Calculated properties

Pd3Pt4In (space group I4/mmm) by r²SCAN => energy above hull 18 meV/atom, cohesive energy 4.93 eV/atom, states at Fermi level 1.16 per eV per atom, unenhanced Sommerfeld coefficient 21.84 mJ/(mol K²), density 16.18 g/cm³, formation energy with spin-orbit coupling -0.236 eV/atom
Hf3Fe8Ir (space group R3m) by r²SCAN => energy above hull 50 meV/atom, cohesive energy 5.55 eV/atom, states at Fermi level 0.65 per eV per atom, unenhanced Sommerfeld coefficient 18.5 mJ/(mol K²), density 11.62 g/cm³, formation energy with spin-orbit coupling -0.262 eV/atom
CrRh6In5 (space group Cmmm) by r²SCAN => energy above hull 0.0 meV/atom, cohesive energy 4.47 eV/atom, states at Fermi level 0.39 per eV per atom, unenhanced Sommerfeld coefficient 11.0 mJ/(mol K²), density 10.71 g/cm³
SrBi5O9 (space group P1) by r2SCAN+rVV10 => energy above hull 91 meV/atom, cohesive energy 4.18 eV/atom, states at Fermi level 0.05 per eV per atom, unenhanced Sommerfeld coefficient 1.6 mJ/(mol K²), density 8.27 g/cm³, formation energy with spin-orbit coupling -1.354 eV/atom
β-brass (CuZn) by r²SCAN => energy above hull 2 meV/atom, cohesive energy 2.79 eV/atom, states at Fermi level 0.24 per eV per atom, unenhanced Sommerfeld coefficient 1.12 mJ/(mol K²), density 8.61 g/cm³ [experiment: density 8.32 g/cm³ (zhanghengite, calculated from X-ray cell)]
Sr3CuGa3 (space group C2/m) by r²SCAN => energy above hull 60 meV/atom, cohesive energy 2.92 eV/atom, states at Fermi level 0.66 per eV per atom, unenhanced Sommerfeld coefficient 10.92 mJ/(mol K²), density 4.67 g/cm³
Zr5In3Se (space group P63/mcm) by r²SCAN => energy above hull 0.0 meV/atom, cohesive energy 4.91 eV/atom, states at Fermi level 0.61 per eV per atom, unenhanced Sommerfeld coefficient 12.96 mJ/(mol K²), density 7.38 g/cm³
Ta3Ru4Zn (space group P4/mmm) by r²SCAN => energy above hull 0.0 meV/atom, cohesive energy 6.78 eV/atom, states at Fermi level 0.46 per eV per atom, unenhanced Sommerfeld coefficient 8.72 mJ/(mol K²), density 13.94 g/cm³, formation energy with spin-orbit coupling -0.472 eV/atom
AgAl2Se4 (space group I-4) by r2SCAN+rVV10 => energy above hull 96 meV/atom, cohesive energy 3.73 eV/atom, states at Fermi level 0.52 per eV per atom, unenhanced Sommerfeld coefficient 8.54 mJ/(mol K²), density 4.53 g/cm³
AuSn2As (space group R-3m) by r²SCAN => energy above hull 21 meV/atom, cohesive energy 3.29 eV/atom, states at Fermi level 0.30 per eV per atom, unenhanced Sommerfeld coefficient 2.80 mJ/(mol K²), density 9.04 g/cm³, formation energy with spin-orbit coupling -0.078 eV/atom
MnFe4Ni15 (space group P4/mmm) by r²SCAN => energy above hull 0.0 meV/atom, cohesive energy 4.73 eV/atom, states at Fermi level 0.52 per eV per atom, unenhanced Sommerfeld coefficient 24.6 mJ/(mol K²), density 8.82 g/cm³
Mg14MnZn (space group Amm2) by r²SCAN => energy above hull 43 meV/atom, cohesive energy 1.77 eV/atom, states at Fermi level 0.37 per eV per atom, unenhanced Sommerfeld coefficient 14.1 mJ/(mol K²), density 2.24 g/cm³
Yb7Co4InGe12 (space group P4/m) by r²SCAN => energy above hull 0.0 meV/atom, cohesive energy 3.99 eV/atom, states at Fermi level 0.80 per eV per atom, unenhanced Sommerfeld coefficient 45.1 mJ/(mol K²), density 9.12 g/cm³, formation energy with spin-orbit coupling -0.589 eV/atom
Mg6RhIn (space group R-3m) by r²SCAN => energy above hull 64 meV/atom, cohesive energy 2.45 eV/atom, states at Fermi level 0.35 per eV per atom, unenhanced Sommerfeld coefficient 6.56 mJ/(mol K²), density 3.90 g/cm³
Ba4RhGa3 (space group Pmm2) by r²SCAN => energy above hull 59 meV/atom, cohesive energy 3.20 eV/atom, states at Fermi level 0.76 per eV per atom, unenhanced Sommerfeld coefficient 14.32 mJ/(mol K²), density 5.30 g/cm³
Ni3VSeS3 (space group R3m) by r²SCAN => energy above hull 12 meV/atom, cohesive energy 4.42 eV/atom, states at Fermi level 0.32 per eV per atom, unenhanced Sommerfeld coefficient 6.00 mJ/(mol K²), density 4.52 g/cm³
Ba2Al3Ge (space group Pmm2) by r²SCAN => energy above hull 28 meV/atom, cohesive energy 3.55 eV/atom, states at Fermi level 0.49 per eV per atom, unenhanced Sommerfeld coefficient 6.96 mJ/(mol K²), density 3.93 g/cm³
ordered Ba0.5Ca0.5Pd (space group Amm2) by r²SCAN => energy above hull 40 meV/atom, cohesive energy 3.67 eV/atom, states at Fermi level 0.18 per eV per atom, unenhanced Sommerfeld coefficient 0.86 mJ/(mol K²), density 6.00 g/cm³
Sc5In2Sb (space group I4/mcm) by r²SCAN => energy above hull 66 meV/atom, cohesive energy 4.02 eV/atom, states at Fermi level 0.73 per eV per atom, unenhanced Sommerfeld coefficient 13.68 mJ/(mol K²), density 5.11 g/cm³, formation energy with spin-orbit coupling -0.592 eV/atom
Pd2GaAl2 (space group P-3m1) by r²SCAN => energy above hull 33 meV/atom, cohesive energy 4.35 eV/atom, states at Fermi level 0.22 per eV per atom, unenhanced Sommerfeld coefficient 2.60 mJ/(mol K²), density 6.99 g/cm³
CoPd9Zn2 (space group P4/mmm) by r²SCAN => energy above hull 41 meV/atom, cohesive energy 3.92 eV/atom, states at Fermi level 0.99 per eV per atom, unenhanced Sommerfeld coefficient 28.0 mJ/(mol K²), density 11.01 g/cm³
CoCuSn6 (space group R-3) by r²SCAN => energy above hull 196 meV/atom, cohesive energy 3.33 eV/atom, states at Fermi level 0.53 per eV per atom, unenhanced Sommerfeld coefficient 10.08 mJ/(mol K²), density 7.51 g/cm³, formation energy with spin-orbit coupling 0.199 eV/atom
LaFe10Si2 (space group Immm) by r²SCAN => energy above hull 79 meV/atom, cohesive energy 4.74 eV/atom, states at Fermi level 0.58 per eV per atom, unenhanced Sommerfeld coefficient 17.7 mJ/(mol K²), density 7.17 g/cm³
LaNiPtAl5 (space group Imm2) by r²SCAN => energy above hull 11 meV/atom, cohesive energy 4.83 eV/atom, states at Fermi level 0.29 per eV per atom, unenhanced Sommerfeld coefficient 5.44 mJ/(mol K²), density 6.13 g/cm³, formation energy with spin-orbit coupling -0.796 eV/atom
La2Pd2Si3 (space group Cmcm) by r²SCAN => energy above hull 98 meV/atom, cohesive energy 5.18 eV/atom, states at Fermi level 0.43 per eV per atom, unenhanced Sommerfeld coefficient 7.07 mJ/(mol K²), density 6.76 g/cm³
Mn2NiPd5 (space group I4/mmm) by r²SCAN => energy above hull 43 meV/atom, cohesive energy 4.26 eV/atom, states at Fermi level 0.65 per eV per atom, unenhanced Sommerfeld coefficient 12.32 mJ/(mol K²), density 10.18 g/cm³
VPd15Zn4 (space group P4/mmm) by r²SCAN => energy above hull 42 meV/atom, cohesive energy 3.92 eV/atom, states at Fermi level 0.95 per eV per atom, unenhanced Sommerfeld coefficient 45.0 mJ/(mol K²), density 10.92 g/cm³
LiMg2Tl (space group Fm-3m) by r²SCAN => energy above hull 13 meV/atom, cohesive energy 1.92 eV/atom, states at Fermi level 0.23 per eV per atom, unenhanced Sommerfeld coefficient 2.16 mJ/(mol K²), density 5.24 g/cm³, formation energy with spin-orbit coupling -0.175 eV/atom
MgZnBi (space group C2/m) by r2SCAN+rVV10 => energy above hull 131 meV/atom, cohesive energy 2.06 eV/atom, states at Fermi level 0.19 per eV per atom, unenhanced Sommerfeld coefficient 1.35 mJ/(mol K²), density 6.65 g/cm³, formation energy with spin-orbit coupling -0.023 eV/atom
Ca2NiCoN2 (space group P42/mnm) by r²SCAN => energy above hull 9 meV/atom, cohesive energy 4.58 eV/atom, states at Fermi level 0.23 per eV per atom, unenhanced Sommerfeld coefficient 3.30 mJ/(mol K²), density 4.25 g/cm³
pyrite-type PdSe2 by r²SCAN => energy above hull 43 meV/atom, cohesive energy 3.33 eV/atom, states at Fermi level 0.60 per eV per atom, unenhanced Sommerfeld coefficient 4.23 mJ/(mol K²), density 7.24 g/cm³ [experiment: PdSe2 (distorted pyrite-type orthorhombic, Pbca): density 6.77 g/cm³]
UNiSb2 (space group P4/nmm) by r²SCAN => energy above hull 30 meV/atom, cohesive energy 4.34 eV/atom, states at Fermi level 0.66 per eV per atom, unenhanced Sommerfeld coefficient 6.24 mJ/(mol K²), density 10.03 g/cm³, formation energy with spin-orbit coupling -0.531 eV/atom